Computed values

tetragonal Ba2LaMg [P4mm, no. 99] was studied in r²SCAN, where its interband ε2 (0.5 eV) equals 49, its interband ε2 (0.75 eV) equals 45, its interband ε2 (1 eV) equals 33, its interband ε2 (1.25 eV) equals 23, its interband ε2 (1.5 eV) equals 20 and its interband ε2 (2 eV) equals 12.
Within r2SCAN+rVV10, HgSn3SbP [P21/m] is found to have an interband ε2 (0.5 eV) of 54, an interband ε2 (0.75 eV) of 52, an interband ε2 (1 eV) of 50, an interband ε2 (1.25 eV) of 47, an interband ε2 (1.5 eV) of 44 and an interband ε2 (2 eV) of 34.
monoclinic BaPt2Si2 [C2/c, no. 15] was studied in r²SCAN, where its interband ε2 (0.5 eV) equals 24, its interband ε2 (0.75 eV) equals 15, its interband ε2 (1 eV) equals 20, its interband ε2 (1.25 eV) equals 25, its interband ε2 (1.5 eV) equals 20 and its interband ε2 (2 eV) equals 15.
Within r²SCAN, MnPdAs [P-62m] is found to have an interband ε2 (0.5 eV) of 34, an interband ε2 (0.75 eV) of 35, an interband ε2 (1 eV) of 27, an interband ε2 (1.25 eV) of 24, an interband ε2 (1.5 eV) of 22 and an interband ε2 (2 eV) of 16.
Within r²SCAN, trigonal LaPt8Y3 [P3m1, no. 156] is found to have an interband ε2 (0.5 eV) of 74, an interband ε2 (0.75 eV) of 59, an interband ε2 (1 eV) of 37, an interband ε2 (1.25 eV) of 35, an interband ε2 (1.5 eV) of 28 and an interband ε2 (2 eV) of 22.
orthorhombic Au3GaMg [Pmmn, no. 59] was studied in r²SCAN, where its interband ε2 (0.5 eV) equals 80, its interband ε2 (0.75 eV) equals 43, its interband ε2 (1 eV) equals 26, its interband ε2 (1.25 eV) equals 18, its interband ε2 (1.5 eV) equals 13 and its interband ε2 (2 eV) equals 16.
Within r²SCAN, Hf4AuAl3 [Pmm2] is found to have an interband ε2 (3 eV) of 13 and an interband ε2 (5 eV) of 10.
tetragonal InRh5Sc2Si2 [P4/mbm, no. 127] was studied in r²SCAN, where its interband ε2 (3 eV) equals 13 and its interband ε2 (5 eV) equals 7.6.